Computed values

With r2SCAN+rVV10, we obtain for melt-quenched amorphous Si30.1Ca7.1O54N8.8 (remark: a learned potential made the glass) a specific heat capacity in the harmonic approximation at 500 K of 0.940 J/(g K) and a specific heat capacity in the harmonic approximation at 600 K of 0.999 J/(g K).
With r2SCAN+rVV10, we obtain for melt-quenched amorphous lanthanum lutetium aluminum hafnium oxide (La0.32Lu0.3Al0.2Hf0.18O1.59) (remark: a learned potential made the glass) a specific heat capacity in the harmonic approximation at 100 K of 0.144 J/(g K), a specific heat capacity in the harmonic approximation at 150 K of 0.208 J/(g K), a specific heat capacity in the harmonic approximation at 200 K of 0.256 J/(g K), a specific heat capacity in the harmonic approximation at 250 K of 0.291 J/(g K), a specific heat capacity in the harmonic approximation at room temperature of 0.316 J/(g K) and a specific heat capacity in the harmonic approximation at 400 K of 0.348 J/(g K).
Calculations on melt-quenched amorphous Te-Ge-Sb (34 at.% Ge and 12 at.% Sb, balance Te) with r2SCAN+rVV10 (remark: a learned potential made the glass) yield a specific heat capacity in the harmonic approximation at 500 K of 0.228 J/(g K) and a specific heat capacity in the harmonic approximation at 600 K of 0.229 J/(g K).
With r2SCAN+rVV10, we obtain for melt-quenched amorphous Si0.733C0.267:H (14 at.% H, 2.222 g/cm3) (remark: a learned potential made the glass) a specific heat capacity in the harmonic approximation at 500 K of 0.988 J/(g K) and a specific heat capacity in the harmonic approximation at 600 K of 1.04 J/(g K).
Calculations on melt-quenched amorphous Te-Sb (42 at.% Sb, balance Te) with r2SCAN+rVV10 (remark: a learned potential made the glass) yield a specific heat capacity in the harmonic approximation at 100 K of 0.169 J/(g K), a specific heat capacity in the harmonic approximation at 150 K of 0.184 J/(g K), a specific heat capacity in the harmonic approximation at 200 K of 0.191 J/(g K), a specific heat capacity in the harmonic approximation at 250 K of 0.194 J/(g K), a specific heat capacity in the harmonic approximation at room temperature of 0.195 J/(g K) and a specific heat capacity in the harmonic approximation at 400 K of 0.197 J/(g K).
With r2SCAN+rVV10, we obtain for melt-quenched amorphous titanium aluminum tellurium oxide (Ti0.5Al0.2Te0.3O1.9) (remark: a learned potential made the glass) a specific heat capacity in the harmonic approximation at 500 K of 0.645 J/(g K) and a specific heat capacity in the harmonic approximation at 600 K of 0.670 J/(g K).
Calculations on amorphous Si66La34 oxynitride with 26% N with r2SCAN+rVV10 (remark: a learned potential made the glass) yield a specific heat capacity in the harmonic approximation at 500 K of 0.593 J/(g K) and a specific heat capacity in the harmonic approximation at 600 K of 0.625 J/(g K).
With r2SCAN+rVV10, we obtain for amorphous Si65Sr20B15 oxynitride with 47% N (remark: a learned potential made the glass) a specific heat capacity in the harmonic approximation at 100 K of 0.225 J/(g K), a specific heat capacity in the harmonic approximation at 150 K of 0.347 J/(g K), a specific heat capacity in the harmonic approximation at 200 K of 0.452 J/(g K), a specific heat capacity in the harmonic approximation at 250 K of 0.541 J/(g K), a specific heat capacity in the harmonic approximation at room temperature of 0.616 J/(g K) and a specific heat capacity in the harmonic approximation at 400 K of 0.730 J/(g K).
Calculations on melt-quenched amorphous Si15.6Al14.8B8.6O50.7N10.4 with r2SCAN+rVV10 (remark: a learned potential made the glass) yield a specific heat capacity in the harmonic approximation at 100 K of 0.250 J/(g K), a specific heat capacity in the harmonic approximation at 150 K of 0.413 J/(g K), a specific heat capacity in the harmonic approximation at 200 K of 0.555 J/(g K), a specific heat capacity in the harmonic approximation at 250 K of 0.676 J/(g K), a specific heat capacity in the harmonic approximation at room temperature of 0.776 J/(g K) and a specific heat capacity in the harmonic approximation at 400 K of 0.928 J/(g K).
Calculations on melt-quenched amorphous Si-B-O (cation ratio Si:B = 86:14) with r2SCAN+rVV10 (remark: a learned potential made the glass) yield a specific heat capacity in the harmonic approximation at 100 K of 0.265 J/(g K), a specific heat capacity in the harmonic approximation at 150 K of 0.414 J/(g K), a specific heat capacity in the harmonic approximation at 200 K of 0.542 J/(g K), a specific heat capacity in the harmonic approximation at 250 K of 0.651 J/(g K), a specific heat capacity in the harmonic approximation at room temperature of 0.744 J/(g K) and a specific heat capacity in the harmonic approximation at 400 K of 0.890 J/(g K).
Calculations on amorphous Nb83Ta17 oxide with r2SCAN+rVV10 (remark: a learned potential made the glass) yield a specific heat capacity in the harmonic approximation at 500 K of 0.519 J/(g K) and a specific heat capacity in the harmonic approximation at 600 K of 0.538 J/(g K).
With r2SCAN+rVV10, we obtain for amorphous Al50Si50 oxynitride with 8% N (remark: a learned potential made the glass) a specific heat capacity in the harmonic approximation at 500 K of 0.990 J/(g K) and a specific heat capacity in the harmonic approximation at 600 K of 1.05 J/(g K).
With r2SCAN+rVV10, we obtain for melt-quenched amorphous Te-S-As-Ge (20 at.% S, 15 at.% As and 9 at.% Ge, balance Te) (remark: a learned potential made the glass) a specific heat capacity in the harmonic approximation at 500 K of 0.256 J/(g K) and a specific heat capacity in the harmonic approximation at 600 K of 0.257 J/(g K).
Calculations on melt-quenched amorphous zirconium bismuth tungsten oxide (Zr0.5Bi0.25W0.25O2.125) with r2SCAN+rVV10 (remark: a learned potential made the glass) yield a specific heat capacity in the harmonic approximation at 100 K of 0.153 J/(g K), a specific heat capacity in the harmonic approximation at 150 K of 0.220 J/(g K), a specific heat capacity in the harmonic approximation at 200 K of 0.271 J/(g K), a specific heat capacity in the harmonic approximation at 250 K of 0.308 J/(g K), a specific heat capacity in the harmonic approximation at room temperature of 0.335 J/(g K) and a specific heat capacity in the harmonic approximation at 400 K of 0.371 J/(g K).